With r2SCAN+rVV10 with HSE06 band edges, we obtain for Fm-3m SrF2(111) on F-43m BeSe(110) a valence band offset ΔEv (positive if lower in BeSe) of -4.82 eV and a conduction band offset ΔEc (positive if lower in BeSe) of 0.91 eV.
With r2SCAN+rVV10 with HSE06 band edges, we obtain for rhombohedral GeSb2Te4(0001) on top of hexagonal MoS2(0001) a valence band offset ΔEv (positive if lower in MoS2) of 1.00 eV.
With r2SCAN+rVV10 with dielectric-dependent hybrid r2SCAN band edges, we obtain for cubic GaSb(100) on top of tetragonal AlInAs2(001) [zincblende (100)], lattice match 4 (remark: not checked against measurements) a valence band offset ΔEv (positive if lower in AlInAs2) of 0.91 eV and a conduction band offset ΔEc (positive if lower in AlInAs2) of -0.11 eV.
Calculations on P2/c Lu2WO6(100) on I4/mmm BaO2(001) with r2SCAN+rVV10 with HSE06 band edges yield a valence band offset ΔEv (positive if lower in BaO2) of -1.12 eV and a conduction band offset ΔEc (positive if lower in BaO2) of -0.24 eV.
Calculations on orthorhombic AlInN2(110) [wurtzite (10-10)] on top of wurtz-stannite AgCd2GaS4(110) with r2SCAN+rVV10 with HSE06 band edges yield a valence band offset ΔEv (positive if lower in AgCd2GaS4) of -0.320 eV and a conduction band offset ΔEc (positive if lower in AgCd2GaS4) of -0.0309 eV.
Calculations on R-3c AlF3(01-12) on P2/c InTaO4(010) with r2SCAN+rVV10 with HSE06 band edges yield a valence band offset ΔEv (positive if lower in InTaO4) of -2.81 eV and a conduction band offset ΔEc (positive if lower in InTaO4) of 2.57 eV.
Calculations on cubic SrTe(100) on top of hexagonal CdS(10-10) with r2SCAN+rVV10 with HSE06 band edges yield a valence band offset ΔEv (positive if lower in CdS) of 0.673 eV and a conduction band offset ΔEc (positive if lower in CdS) of 0.679 eV.
With r2SCAN+rVV10 with HSE06 band edges, we obtain for rhombohedral LaAlO3(0001) on top of hexagonal WS2(0001) a valence band offset ΔEv (positive if lower in WS2) of -1.86 eV and a conduction band offset ΔEc (positive if lower in WS2) of 1.88 eV.
With r2SCAN+rVV10 with HSE06 band edges, we obtain for rock-salt CdO(100) on top of cubic ZnSe(110) a valence band offset ΔEv (positive if lower in ZnSe) of -1.16 eV and a conduction band offset ΔEc (positive if lower in ZnSe) of -2.62 eV.
Calculations on orthorhombic AlGaN2(010) [wurtzite (10-10)] on top of cubic KCl(100) with r2SCAN+rVV10 with HSE06 band edges yield a valence band offset ΔEv (positive if lower in KCl) of 1.94 eV and a conduction band offset ΔEc (positive if lower in KCl) of -0.270 eV.
With r2SCAN+rVV10, we obtain for tetragonal CdSnP2(110) on top of cubic ZnSe(110) (remark: not checked against measurements) a valence band offset ΔEv (positive if lower in ZnSe) of 0.48 eV and a conduction band offset ΔEc (positive if lower in ZnSe) of -0.46 eV.
Calculations on orthorhombic LaCrO3(001) on top of cubic LaAlO3(110) with r2SCAN+rVV10 with HSE06 band edges yield a valence band offset ΔEv (positive if lower in LaAlO3) of 0.950 eV and a conduction band offset ΔEc (positive if lower in LaAlO3) of 0.488 eV.
With r2SCAN+rVV10 with HSE06 band edges, we obtain for orthorhombic Al4CO4(110) on top of α-GaGeTe(0001) a valence band offset ΔEv (positive if lower in GaGeTe) of -2.42 eV and a conduction band offset ΔEc (positive if lower in GaGeTe) of 1.98 eV.
Calculations on chalcopyrite AgAlTe2(110) on top of tetragonal AgInSe2(110) with r2SCAN+rVV10 with dielectric-dependent hybrid r2SCAN band edges (remark: not checked against measurements) yield a valence band offset ΔEv (positive if lower in AgInSe2) of 0.33 eV and a conduction band offset ΔEc (positive if lower in AgInSe2) of 1.57 eV.
With r2SCAN+rVV10 with HSE06 band edges, we obtain for antifluorite Li2O(111) on top of rhombohedral LaAlO3(0001) a valence band offset ΔEv (positive if lower in LaAlO3) of 2.13 eV and a conduction band offset ΔEc (positive if lower in LaAlO3) of 3.55 eV.
Calculations on rock-salt KF(100) on top of orthorhombic As2O5(100) with r2SCAN+rVV10 with HSE06 band edges yield a valence band offset ΔEv (positive if lower in As2O5) of -0.848 eV and a conduction band offset ΔEc (positive if lower in As2O5) of 3.76 eV.
Calculations on cubic BaTe(100) on top of orthorhombic LaYO3(100) with r2SCAN+rVV10 with HSE06 band edges yield a valence band offset ΔEv (positive if lower in LaYO3) of 1.82 eV and a conduction band offset ΔEc (positive if lower in LaYO3) of -2.50 eV.
With r2SCAN+rVV10 with HSE06 band edges, we obtain for R-3c AlF3(01-12) on Pca21 HfO2(100) a valence band offset ΔEv (positive if lower in HfO2) of -2.92 eV and a conduction band offset ΔEc (positive if lower in HfO2) of 1.79 eV.
With r2SCAN+rVV10 with HSE06 band edges, we obtain for cubic SiC2N4(110) on top of tetragonal InGaP2(112) [zincblende (110)] a valence band offset ΔEv (positive if lower in InGaP2) of -1.78 eV and a conduction band offset ΔEc (positive if lower in InGaP2) of 2.00 eV.
With r2SCAN+rVV10 with HSE06 band edges, we obtain for cubic GaSb(110) on top of hexagonal Ba4Ta2O9(0001), lattice match 2 a valence band offset ΔEv (positive if lower in Ba4Ta2O9) of 1.94 eV and a conduction band offset ΔEc (positive if lower in Ba4Ta2O9) of -3.05 eV.
Calculations on monoclinic ZrSe3(001) on top of cubic ScNiBi(110) with r2SCAN+rVV10 with HSE06 band edges yield a valence band offset ΔEv (positive if lower in ScNiBi) of -1.11 eV and a conduction band offset ΔEc (positive if lower in ScNiBi) of -0.37 eV.
Calculations on TiO2(110) [P42/mnm] on top of tetragonal AgInS2(101) with r2SCAN+rVV10 with HSE06 band edges yield a valence band offset ΔEv (positive if lower in AgInS2) of -2.29 eV and a conduction band offset ΔEc (positive if lower in AgInS2) of -0.367 eV.
With r2SCAN+rVV10 with HSE06 band edges, we obtain for monoclinic Sc2Si2O7(110) on top of rhombohedral Sr3P2O8(0001) a valence band offset ΔEv (positive if lower in Sr3P2O8) of -0.721 eV and a conduction band offset ΔEc (positive if lower in Sr3P2O8) of -1.87 eV.
With r2SCAN+rVV10 with HSE06 band edges, we obtain for Cmcm Gd3NbO7(100) on Fm-3m Cs2TeCl6(110) (remark: 4f levels left out) a valence band offset ΔEv (positive if lower in Cs2TeCl6) of -0.44 eV and a conduction band offset ΔEc (positive if lower in Cs2TeCl6) of 0.63 eV.